Computed values

- EuNiH3 (space group Pm-3m): r2SCAN average Bader charge of Eu 1.40 e, average Bader charge of Ni 0.02 e, average Bader charge of H -0.47 e
- ordered Mg0.25Hg0.5Zn0.25Se (space group P-42m): r2SCAN lowest zone-center optical phonon frequency (negative if imaginary) 18.06 1/cm
- La2Ga3Ge (space group Pmm2): r2SCAN (remark: metallic, and in good metals electrons carry most of the heat) Pugh's ratio B/G 1.31, longitudinal acoustic velocity 4.81 km s⁻¹, transverse acoustic velocity 2.96 km s⁻¹, average speed of sound 3.27 km s⁻¹, Debye temperature (Θ_D) 340 K, minimum phonon thermal conductivity 0.73 W/m-K
- ordered Hf0.875Zr0.125O2(10-1) surface (space group P1), a half layer of O termination above O, O, O and Hf2O and, on the other side, a half layer of O termination above 2 O, O and Zr: r2SCAN averaged surface energy E_surf 1.43 J/m2, average of the principal surface stresses (mean of both faces, tension positive) 4.3 N/m
- Mn4Ge7 (space group P-4c2): HSE06 theoretical E_gap 0.00 eV
- Y5Cu2Sb (space group I4/mcm): r2SCAN real part of the dielectric constant at a wavelength of 633 nm -4.9, imaginary permittivity ε″ at 633 nm 13
- ZnTi(BO3)2 (space group P21/c), Al on Ti's site: r2SCAN with HSE06 band edges (remark: further charges may be stable) (-/0) charge transition level above the VBM 1.29 eV, (-/0) charge transition level below the CBM 3.10 eV
- Na2PbI4 (space group Cmmm), H interstitial (H_i), in the growth that favours it most: r2SCAN+rVV10 with HSE06 band edges (remark: further charges may be stable) formation energy for E_F in the middle of the band gap 2.15 eV
- K2MgInCl6 (space group R-3m): r2SCAN+rVV10 principal EFG component V_zz at the Mg site 0.89 ×10²¹ V/m², asymmetry parameter η of the Mg EFG tensor 0.00, Mg quadrupolar coupling magnitude 4.27 MHz, highest Mg NQR frequency 1.28 MHz
- NbB4 (space group Immm): r2SCAN volume per atom 9.1 Å³/atom
- HfPd2Au4 (space group C2/m): r2SCAN interband ε_2 at 0.5 eV 50, interband ε_2 at 0.75 eV 34, interband ε_2 at 1 eV 34, interband ε_2 at 1.25 eV 27, interband ε_2 at 1.5 eV 24, interband ε_2 at 2 eV 22
- CrRh3 (space group Pm-3m), -1% biaxial strain in the (001) plane: PBEsol+DMFT max. long-lived d moment (PM state) 1.529 μ_B, max. d-shell μ_inst 2.562 μ_B, quasiparticle mass enhancement 2.292
- ScFePt6 (space group P4/mmm): r2SCAN shear modulus G 97.6 GPa, E-modulus 257 GPa, Poisson's coefficient ν 0.32, ρ_calc 17.3 g/cm³, bulk modulus under hydrostatic loading 232 GPa, elastic anisotropy index Aᵁ 0.42
- La2SbN (space group P4/nmm): r2SCAN+rVV10 principal EFG component V_zz at the Sb site -0.75 ×10²¹ V/m², asymmetry parameter η of the Sb EFG tensor 0.00, Sb quadrupolar coupling magnitude 9.84 MHz, highest Sb NQR frequency 2.95 MHz, principal EFG component V_zz at the N site -1.32 ×10²¹ V/m², asymmetry parameter η of the N EFG tensor 0.00
- cubic CuBr (110) grown on tetragonal InGaAs2 (112) [zincblende (110)]: r2SCAN+rVV10 ideal work of separation 0.83 J/m2, closest approach of atoms across the junction 2.30 Å, potential step due to the interface dipole 0.10 eV
- Ga3AlP4 (space group I-42m): r2SCAN+rVV10 theoretical smallest direct gap 1.87 eV
- Zr3Si2AsSe3(001) surface (space group Pmmn): r2SCAN surface energy σ 0.13 J/m2
- CoMnF6 (space group P2/c): a test of r2SCAN+U's magnetic order (no splitting calculated) average altermagnetic spin splitting (HSE06) 0.000 eV
- Ba2ThPuS6 (space group P21/c): r2SCAN+rVV10 J_s 0.16 T
- Na3InBr4 (space group P2/c): r2SCAN+rVV10 volume per atom 28.4 Å³/atom
- PdAu8Al2 (space group C2/m): r2SCAN volume per atom 16.7 Å³/atom
- CuZn2GaS4 (space group I-42m), Fe on Zn's site: r2SCAN with HSE06 band edges (remark: further charges may be stable) ZPL position for electron capture by a center of charge +1 1.90 eV, lattice relaxation energy for electron capture by the +1 charge state 0.16 eV, luminescence peak if a centre of charge +1 captures an electron radiatively 1.74 eV, photoluminescence linewidth at 300 K for recombination of a conduction-band electron with the defect in charge state +1 0.21 eV
- cubic Nb (100) grown on orthorhombic CaTi2O4 (001): r2SCAN+rVV10 work of separation W_sep 2.56 J/m2, d_min (film–substrate) 2.05 Å, Φ(Nb) − Φ(CaTi2O4) 0.74 eV
- NASICON-type LiTi2(PO4)3: r2SCAN convex hull distance ΔE_hull 0.0 meV/atom, cohesive energy per atom 5.84 eV per atom, ρ_calc 2.94 g/cm³
- Li2BiSbSe4 (space group P2/m): r2SCAN m_h* normal to the bc plane 0.55 m_0, c-axis hole effective mass 1.1 m_0, effective hole mass parallel to b 1.2 m_0
- NaPt2Se3 (space group P63mc): r2SCAN longitudinal e_max 0.04 C/m2, longitudinal piezoelectric d constant maximised over direction 2.5 pC/N, max. shear d coefficient 6.8 pC/N, absolute value of the hydrostatic piezoelectric charge coefficient 0.8 pC/N, max. longitudinal piezo voltage constant g 19.7 mV m/N, maximum k_t² 0.0 %
- BaSc2F8 (space group C2): r2SCAN energy separation between the two highest valence bands 0.14 eV
- Ag5(HF2)2F8 (space group C2/m): r2SCAN shear modulus G 17 GPa, E-modulus 44 GPa
- ordered Mg0.5Cd0.5Se (space group P3m1): r2SCAN+rVV10 convex hull distance ΔE_hull 72 meV/atom, cohesive energy per atom 3.16 eV per atom, ρ_calc 4.98 g/cm³
- Cr2FeIr9 (space group P4/mmm): r2SCAN total magnetic moment per atom 0.48 Bohr magnetons per atom
- BiGaO3 (space group Cmc21): r2SCAN volume per atom 13.0 Å³/atom
- Tl2HgSnTe4 (space group I-42m): r2SCAN+rVV10 bulk modulus K 27 GPa